r2SCAN+rVV10 run on Sc6BiSb2Te3 (C2/m) finished: heat of formation = -1.20 eV/atom
DFT-r2SCAN run on LaAuZn3 (Cmcm, no. 63) finished: heat of formation = -0.51 eV/atom
PBEsol+D3(BJ) run on ordered Hg0.5Zn0.5Se (Pna21, no. 33) (remark: doubtful: it includes the strain energy of another functional's geometry) finished: heat of formation = -0.34 eV/atom
DFT-r2SCAN run on Zr2ZnAl (Cmmm, no. 65) finished: heat of formation = -0.38 eV/atom
r2SCAN+U run on Ba2CaMnO6 (C2/c, no. 15) finished: heat of formation = -2.47 eV/atom
DFT-r2SCAN run on Mn2ZnC (P63/mmc) finished: heat of formation = -0.08 eV/atom
DFT-r2SCAN run on LaPt4B (P6/mmm, no. 191) finished: heat of formation = -0.89 eV/atom
DFT-r2SCAN run on double perovskite Sr2AlSbO6 finished: heat of formation = -2.79 eV/atom
DFT-r2SCAN run on Sc2FeAgC (P4/mmm, no. 123) finished: heat of formation = -0.38 eV/atom
DFT-r2SCAN run on NdAlF6 (R-3, no. 148) finished: heat of formation = -4.09 eV/atom
r2SCAN+rVV10 run on RhTaMoO7 (P-1) finished: heat of formation = -2.16 eV/atom
rev-vdW-DF2 run on SnSb4Se7 (P-3m1, no. 164) finished: heat of formation = -0.31 eV/atom
DFT-r2SCAN run on CrMn2 (P-3m1, no. 164) finished: heat of formation = 0.03 eV/atom
DFT (LDA) run on Ta3W6Ti2Nb (Immm, no. 71) (remark: doubtful: it includes the strain energy of another functional's geometry) finished: heat of formation = -0.04 eV/atom
DFT-r2SCAN run on Mg2Pd4Cu2B (I4/mmm, no. 139) finished: heat of formation = -0.45 eV/atom
DFT-r2SCAN run on P2SeS4 (I-4) finished: heat of formation = -0.14 eV/atom
DFT-PBEsol run on Mg2Cd2S3Se (R3m, no. 160) finished: heat of formation = -0.98 eV/atom
DFT-r2SCAN run on Ba2AgIn3Ge4 (P-4m2, no. 115) finished: heat of formation = -0.38 eV/atom
r2SCAN+rVV10 run on Ba2ZnInN (P21/m, no. 11) finished: heat of formation = -0.51 eV/atom
DFT-PBEsol run on VPd (P4/mmm) finished: heat of formation = -0.22 eV/atom
DFT-r2SCAN run on Zr0.625Mn0.375O2 (P21/c, no. 14), statistically disordered mixed crystal (remark: The cell didn't keep the structure that is given, since its atoms lie 0.29 Å (rms) from their sites, so its values are those of a distorted form) finished: heat of formation = -2.99 eV/atom
DFT-HSE06 run on MgLaPt (P4/nmm, no. 129) (remark: doubtful: it includes the strain energy of another functional's geometry) finished: heat of formation = -0.94 eV/atom
r2SCAN+rVV10 run on AgMg2InS4 (Cm) finished: heat of formation = -1.07 eV/atom
DFT-r2SCAN run on Y5Ir1.5Rh0.5In4 (Pbam, no. 55), statistically disordered mixed crystal finished: heat of formation = -0.79 eV/atom